{"compound": "La8As3P4", "space_group": "C2/m", "method": "r²SCAN+rVV10", "mean energy of the filled arsenic 4p states measured from the Fermi level [eV]": -2.24, "occupation n_3p per P atom": 3.8, "mean energy of the filled phosphorus 3p states measured from the Fermi level [eV]": -2.36}